{"compound": "KNa3I4", "space_group": "Pm-3m", "method": "PBE", "volume of the unit cell (8 atoms) [Å³]": 304.0}
{"compound": "BaPt2Ni", "space_group": "No. 166", "method": "r2SCAN+rVV10+SOC", "volume of the unit cell (hexagonal axes) [Å³]": 271.9, "number of atoms in the cell": 12}